DFT results

Task: estimate the r²SCAN+rVV10 shifted to the HSE06 gap result for orthorhombic ordered CdTe$_{0.75}$Se$_{0.25}$ (Pmm2).
Answer: long-wavelength index of refraction 2.65, optical permittivity ε$_{opt}$ 7.01, n at 589 nm 2.90, optical anisotropy Δn in the long-wavelength limit 0.006, birefringence at 589 nm 0.042 and absorption threshold for vertical transitions at α = 1 μm⁻¹ 1.48 eV

Task: estimate the r²SCAN shifted to the HSE06 gap result for Ag2FeGeSe4 (Pmn21).
Answer: long-wavelength index of refraction 2.88, optical permittivity ε$_{opt}$ 8.28, n at 589 nm 3.24, optical anisotropy Δn in the long-wavelength limit 0.113, birefringence at 589 nm 0.419 and absorption threshold for vertical transitions at α = 1 μm⁻¹ 1.41 eV

Q: What does r²SCAN shifted to the HSE06 gap give for tetragonal LiLa$_{2}$AgO$_{2}$S$_{2}$ (P$\bar{4}$m2)?
A: The long-wavelength index of refraction is 2.32, the optical permittivity ε$_{opt}$ is 5.38, the n at 589 nm is 2.42, the optical anisotropy Δn in the long-wavelength limit is 0.043, the birefringence at 589 nm is 0.053 and the Abbe value is 17.

Task: estimate the r²SCAN shifted to the HSE06 gap result for CsRh2F7 (C2/c).
Answer: long-wavelength index of refraction 1.77, optical permittivity ε$_{opt}$ 3.14, n at 589 nm 1.82, optical anisotropy Δn in the long-wavelength limit 0.024, birefringence at 589 nm 0.024 and Abbe value 19

Task: estimate the r²SCAN shifted to the HSE06 gap result for trigonal gadolinium yttrium silver oxide (GdYAg$_{2}$O$_{4}$) (P$\bar{3}$m1).
Answer: long-wavelength index of refraction 2.09, optical permittivity ε$_{opt}$ 4.37, n at 589 nm 2.16, optical anisotropy Δn in the long-wavelength limit 0.070, birefringence at 589 nm 0.092 and Abbe value 20

Q: What does r²SCAN shifted to the HSE06 gap give for monoclinic rubidium vanadium oxide (RbV$_{3}$O$_{8}$) (P2$_{1}$/m)?
A: The long-wavelength index of refraction is 2.13, the optical permittivity ε$_{opt}$ is 4.52, the n at 589 nm is 2.22, the optical anisotropy Δn in the long-wavelength limit is 0.162, the birefringence at 589 nm is 0.213 and the Abbe value is 15.

Q: What does r²SCAN+rVV10 shifted to the HSE06 gap give for tetragonal rubidium palladium vanadium sulfide (RbPdVS$_{4}$) (I4/mcm)?
A: The long-wavelength index of refraction is 2.33, the optical permittivity ε$_{opt}$ is 5.41, the n at 589 nm is 2.58, the optical anisotropy Δn in the long-wavelength limit is 0.518, the birefringence at 589 nm is 0.789 and the absorption threshold for vertical transitions at α = 1 μm⁻¹ is 2.73 eV.

Task: estimate the r²SCAN shifted to the HSE06 gap + SOC result for orthorhombic bismuth magnesium tantalum oxide (BiMgTaO$_{5}$) (Pbca).
Answer: long-wavelength index of refraction 2.17, optical permittivity ε$_{opt}$ 4.70, n at 589 nm 2.24, optical anisotropy Δn in the long-wavelength limit 0.036, birefringence at 589 nm 0.049 and Abbe value 23

Task: estimate the r²SCAN+rVV10 shifted to the HSE06 gap result for Se2O2F2 (C2).
Answer: long-wavelength index of refraction 2.17, optical permittivity ε$_{opt}$ 4.71, n at 589 nm 2.45, optical anisotropy Δn in the long-wavelength limit 0.486, birefringence at 589 nm 1.005 and absorption threshold for vertical transitions at α = 1 μm⁻¹ 2.30 eV

Q: What does r²SCAN shifted to the HSE06 gap give for monoclinic CaGeIrO$_{5}$ (C2/c)?
A: The long-wavelength index of refraction is 3.01, the optical permittivity ε$_{opt}$ is 9.07, the optical anisotropy Δn in the long-wavelength limit is 2.233, the birefringence at 589 nm is 0.699, the absorption threshold for vertical transitions at α = 1 μm⁻¹ is 1.57 eV and the calculated offset of the absorption onset above the band gap is 0.06 eV.

Task: estimate the r²SCAN shifted to the HSE06 gap result for triclinic potassium beryllium oxide (K$_{10}$Be$_{4}$O$_{9}$) (P$\bar{1}$).
Answer: long-wavelength index of refraction 1.63, optical permittivity ε$_{opt}$ 2.65, n at 589 nm 1.65, optical anisotropy Δn in the long-wavelength limit 0.014, birefringence at 589 nm 0.015 and Abbe value 39

Task: estimate the r²SCAN shifted to the HSE06 gap result for orthorhombic K$_{2}$ZnGe$_{2}$O$_{6}$ (C222$_{1}$).
Answer: long-wavelength index of refraction 1.66, optical permittivity ε$_{opt}$ 2.74, n at 589 nm 1.68, optical anisotropy Δn in the long-wavelength limit 0.022, birefringence at 589 nm 0.022 and Abbe value 45

Task: estimate the r²SCAN+U shifted to the HSE06 gap result for tetragonal magnesium zinc vanadium oxide (Mg$_{30}$ZnVO$_{32}$) (P4/mmm).
Answer: long-wavelength index of refraction 1.72, optical permittivity ε$_{opt}$ 2.95, n at 589 nm 1.74, optical anisotropy Δn in the long-wavelength limit 0.000, birefringence at 589 nm 0.000 and Abbe value 61

Q: What does r²SCAN shifted to the HSE06 gap + SOC give for orthorhombic BiMg$_{2}$O$_{2}$(PO$_{4}$) (Cmcm)?
A: The long-wavelength index of refraction is 1.85, the optical permittivity ε$_{opt}$ is 3.40, the n at 589 nm is 1.88, the optical anisotropy Δn in the long-wavelength limit is 0.085, the birefringence at 589 nm is 0.099 and the Abbe value is 33.

Q: What does r²SCAN+U shifted to the HSE06 gap give for RbCa2CeCl8 (P2/m)?
A: The long-wavelength index of refraction is 1.57, the optical permittivity ε$_{opt}$ is 2.48, the n at 589 nm is 1.59, the optical anisotropy Δn in the long-wavelength limit is 0.026, the birefringence at 589 nm is 0.027 and the Abbe value is 61.

Task: estimate the r²SCAN+U shifted to the HSE06 gap result for HgZnNi2F8 (Cmmm).
Answer: long-wavelength index of refraction 1.59, optical permittivity ε$_{opt}$ 2.53, n at 589 nm 1.61, optical anisotropy Δn in the long-wavelength limit 0.028, birefringence at 589 nm 0.029 and Abbe value 49

Task: estimate the r²SCAN+rVV10 shifted to the HSE06 gap result for C30H24Cl2N8O2 (P-1).
Answer: long-wavelength index of refraction 1.81, optical permittivity ε$_{opt}$ 3.27, n at 589 nm 1.87, optical anisotropy Δn in the long-wavelength limit 0.396, birefringence at 589 nm 0.477 and Abbe value 16

Task: estimate the r²SCAN shifted to the HSE06 gap result for orthorhombic terbium scandium sulfide (TbScS$_{3}$) (Pnma).
Answer: long-wavelength index of refraction 2.60, optical permittivity ε$_{opt}$ 6.78, n at 589 nm 2.80, optical anisotropy Δn in the long-wavelength limit 0.071, birefringence at 589 nm 0.093 and Abbe value 10

Q: What does r²SCAN shifted to the HSE06 gap give for Rb2Pd4U6S17 (P4/mnc)?
A: The long-wavelength index of refraction is 2.76, the optical permittivity ε$_{opt}$ is 7.64, the n at 589 nm is 3.55, the optical anisotropy Δn in the long-wavelength limit is 0.089, the birefringence at 589 nm is 0.389 and the absorption threshold for vertical transitions at α = 1 μm⁻¹ is 1.80 eV.

Task: estimate the r²SCAN+rVV10 shifted to the HSE06 gap result for Ruddlesden-Popper Ba$_{3}$Zr$_{2}$S$_{7}$ (P4$_{2}$/mnm).
Answer: long-wavelength index of refraction 2.62, optical permittivity ε$_{opt}$ 6.85, n at 589 nm 2.99, optical anisotropy Δn in the long-wavelength limit 0.018, birefringence at 589 nm 0.048 and absorption threshold for vertical transitions at α = 1 μm⁻¹ 1.79 eV

Task: estimate the r²SCAN+U shifted to the HSE06 gap result for monoclinic nickel oxide (Ni$_{5}$O$_{8}$) (C2/m).
Answer: long-wavelength index of refraction 2.98, optical permittivity ε$_{opt}$ 8.88, n at 589 nm 3.58, optical anisotropy Δn in the long-wavelength limit 0.177, birefringence at 589 nm 0.396 and absorption threshold for vertical transitions at α = 1 μm⁻¹ 2.34 eV

Q: What does r²SCAN shifted to the HSE06 gap give for monoclinic yttrium thorium oxide (YTh$_{3}$O$_{8}$) (C2/m)?
A: The long-wavelength index of refraction is 2.23, the optical permittivity ε$_{opt}$ is 4.96, the n at 589 nm is 2.93, the optical anisotropy Δn in the long-wavelength limit is 0.468, the birefringence at 589 nm is 1.704 and the absorption threshold for vertical transitions at α = 1 μm⁻¹ is 2.05 eV.

Q: What does r²SCAN+rVV10 shifted to the HSE06 gap give for trigonal Ca-Mg-Bi compound CaMg$_{2}$Bi$_{2}$ (P$\bar{3}$m1)?
A: The long-wavelength index of refraction is 3.35, the optical permittivity ε$_{opt}$ is 11.2, the n at 589 nm is 4.23, the optical anisotropy Δn in the long-wavelength limit is 0.091, the birefringence at 589 nm is 0.155 and the absorption threshold for vertical transitions at α = 1 μm⁻¹ is 1.29 eV.

Q: What does r²SCAN+rVV10 shifted to the HSE06 gap give for trigonal potassium sodium rhenium chloride (KNaReCl$_{6}$) (P$\bar{3}$1c)?
A: The long-wavelength index of refraction is 1.76, the optical permittivity ε$_{opt}$ is 3.10, the n at 589 nm is 1.80, the optical anisotropy Δn in the long-wavelength limit is 0.005, the birefringence at 589 nm is 0.007 and the Abbe value is 22.